First-principles data

[a learned potential] amorphous La65Si35 oxynitride with 12% N: density ρ = 5.261 g/cm3, number density n = 65.367 atoms/nm³, average cation CN = 6.021
[r2SCAN + SOC] VFeCu intermetallic in Cmcm: spin-only magnetisation = 0.15 T
[r2SCAN+rVV10 with HSE06 band edges] TiAl(101) bonded to Ti-terminated PbTiO3(100): Schottky barrier height for electrons = 0.14 eV
[DFT (r2SCAN)] Ti11Co4Al9 intermetallic in Cmmm: average atomic basin volume of titanium from Bader analysis = 11.7 Å³, average atomic basin volume of cobalt from Bader analysis = 19.4 Å³, average atomic basin volume of aluminum from Bader analysis = 17.3 Å³
[DFT (PBEsol)] YAgF4 (yttrium silver fluoride) in P4/mmm: softest optical mode frequency at q = 0 (negative if unstable) = 81.29 cm-1, mean high-frequency relative permittivity = 2.771, lowest photon energy hν with α ≥ 10 μm⁻¹ = 5.619 eV, reflectivity at 589 nm = 6.656 %, real part of the complex refractive index at 589 nm = 1.695, 589 nm extinction coefficient = 0.000
[r2SCAN shifted to the HSE06 gap] MgLa6Ge2S14 in P3: static index of refraction (electronic only) = 2.50, optical dielectric constant = 6.23, real part of the complex refractive index at 589 nm = 2.64, long-wavelength birefringence = 0.001, birefringence at a wavelength of 589 nm = 0.001, Abbe's number = 13
[HSE06 + SOC] SrCuP (strontium copper phosphide) in P6_3/mmc: effective mass of electrons = 0.60 m0
[hybrid DFT (HSE06)] face-centered cubic Pt(311) surface, 4.7 Å film: workfunction = 5.94 eV; vs observed: Pt (Fm-3m): work function 5.3 eV (in vacuum)
[r2SCAN, harmonic] UZr5C6 (uranium zirconium carbide) in C2/m: upper limit of the r2SCAN phonon spectrum = 626 cm-1, lowest r2SCAN phonon frequency at zone-boundary points q = G/2 (negative if imaginary) = 110 cm-1, first phonon band gap edge ratio from r2SCAN (upper/lower, 1 when there is no gap) = 1.41, volumetric heat capacity at 298 K in the harmonic approximation (r2SCAN) = 2.401 MJ/(m³·K)
[DFT (r2SCAN)] Sc3TiAl8 intermetallic in R3m: shear modulus = 85.5 GPa, Young's modulus = 199 GPa, Poisson's ratio = 0.17, density ρ = 3.16 g/cm3, bulk modulus −V(∂P/∂V) = 99.1 GPa, universal elastic anisotropy (AU) = 0.02
[DFT (r2SCAN)] LaRuZn4 intermetallic in Cmmm: resistivity–mean free path product along the worst axis = 38.3 ×10⁻¹⁶ Ω m²
[r2SCAN+rVV10 shifted to the HSE06 gap] C4H10N4O2 in C2/c: principal refractive index at 589 nm (axis inclined 4° to c) = 1.53, n(589 nm) nearly ⊥ bc = 1.62, index of refraction along b at a wavelength of 589 nm = 1.84
[DFT (r2SCAN)] Ca2PtSi2 in C2/m: reflectivity for light of wavelength 450 nm = 43 %, reflectivity for light of wavelength 550 nm = 39 %, reflectivity for light of wavelength 633 nm = 41 %, reflectivity for light of wavelength 650 nm = 41 %
[PET-MAD-S 1.6 (machine-learned potential)] ordered In0.75Al0.25Bi in Pm (remark: without LO-TO splitting): highest optical phonon frequency at Γ = 268 cm-1
[hybrid DFT (HSE06)] ZrPdGe (zirconium palladium germanide) in P-6m2: electronic density of states near the Fermi level (within about 0.2 eV) = 0.339 states/eV per atom, mean Fermi speed = 5.585 10⁵ m/s
[hybrid DFT (HSE06)] ordered Hg0.25Cd0.75S in Pmn2_1: calculated Eg = 1.75 eV
[r2SCAN with HSE06's shift] glassy Al2O3-MgO (41.8 mol% Al2O3, balance MgO) (remark: a learned potential made the glass): calculated E_Tauc = 4.986 eV, RI at 633 nm = 1.665
[DFT (PBEsol)] ordered Sn0.125Ge0.75Si0.125 in Cm: electronic density of states near the Fermi level (within about 0.4 eV) = 0.062 states/eV per atom
[GW (G0W0@HSE06)] MgBeZn4S6 (magnesium beryllium zinc sulfide) in Cm: calculated minimum vertical band gap = 4.515 eV
[DFT (r2SCAN)] CaTa2O6 (calcium tantalum oxide) in C2/m: elastic stiffness constant C46 = 12.9 GPa
[DFT (r2SCAN)] TaW2Mo intermetallic in Immm, (011) surface plane, Mo-terminated, with W beneath: workfunction = 3.78 eV
[HSE06 + SOC] Cu3PSe3S in Cm: undoped thermopower S at 600 K with relaxation time inversely proportional to the DOS = -384 μV K⁻¹, undoped thermopower S at 900 K with relaxation time inversely proportional to the DOS = -299 μV K⁻¹
[DFT (r2SCAN)] BaHfN2 (barium hafnium nitride) in P4/nmm: vibrational Helmholtz free energy at 50 K = 52 meV atom⁻¹, vibrational Helmholtz free energy at 100 K = 49 meV atom⁻¹, vibrational Helmholtz free energy at 200 K = 34 meV atom⁻¹, vibrational Helmholtz free energy at 298 K = 10 meV atom⁻¹, vibrational Helmholtz free energy at 600 K = -101 meV atom⁻¹, vibrational Helmholtz free energy at 1000 K = -306 meV atom⁻¹
[r2SCAN+rVV10 shifted to the HSE06 gap] TlTbP2Se6 in P21 (remark: 4f levels left out): calculated absorption edge offset above Eg = 0.35 eV, threshold energy for direct absorption of 10 per micrometer = 2.88 eV, α at 589 nm (direct transitions only) = 0.00 per μm, ideal solar conversion efficiency of a 0.5 micron thick PV cell without phonon-assisted absorption = 11.8 %